tetragonal CeBi2O4Se (P4/mmm) by r2SCAN+rVV10 → conventional cell volume (Z = 1) 132.0 Å³
tetragonal SiS2 (I-42d) by revPBE → cell volume V 290.8 Å³, number of formula units Z 4